Calculated properties

Formula & Space group & Functional & Remark & Result \\
\hline
In$_2$Al$_2$NAs$_3$ & Cm, #8 & r2SCAN+D3(BJ)+SOC & - & cell volume 341.1 Å³; number of atoms in the cell 16 \\
Ga$_2$SnO$_4$ & Ama2, #40 & DFT (r2SCAN) & - & cell volume (28 atoms) 417.5 Å³; volume per atom 14.91 Å³ \\
WS$_2$ & P6$_3$/mmc, #194 & rev-vdW-DF2 & - & cell volume 107.7 Å³; number of formula units Z 2 \\
Nb & Fd-3m, #227 & DFT-PBEsol & - & cell volume 437.2 Å³; number of atoms in the cell 24 \\
Cd3HgZn4Se8 & R3m & Stillinger-Weber (force field) & - & cell volume (hexagonal axes, 48 atoms) 1206 Å³ \\
Ru$_2$B$_3$ & P6$_3$/mmc, #194 & r2SCAN+rVV10 & - & cell volume (Z = 2) 93.28 Å³ \\
Sr$_2$RuCoSi$_2$ & P-4m2, #115 & r2SCAN+rVV10 & - & cell volume (Z = 1) 142.8 Å³ \\
TaTiSi$_2$ & Cmmm, #65 & DFT (LDA) & - & cell volume 117.2 Å³; number of formula units Z 2 \\
monoclinic wolframite-type CuWO$_4$ & - & MACE-MPA-0 (machine-learned potential) & not the ground state & cell volume (12 atoms) 139.6 Å³; volume per atom 11.63 Å³ \\
CdSn$_3$Se$_2$Te$_2$ & R3m, #160 & DFT-PBEsol & - & cell volume (hexagonal axes, Z = 3) 663.0 Å³; volume per atom 27.62 Å³ \\
Li$_4$Y$_3$SbSe$_8$ & R-3m, #166 & DFT (r2SCAN) & - & cell volume (hexagonal axes, 48 atoms) 1116 Å³ \\
GdSc$_3$O$_6$ & Ia-3, #206 & DFT (r2SCAN) & - & cell volume 1026 Å³; number of formula units Z 8 \\